formula  space group  functional  result
BiAlO3  Pnma  DFT-r2SCAN  volume of the unit cell 216.4 Å³; number of formula units Z 4
Pt₂In₃  P3̄m1  DFT-PBEsol  volume of the unit cell 99.07 Å³; number of atoms in the cell 5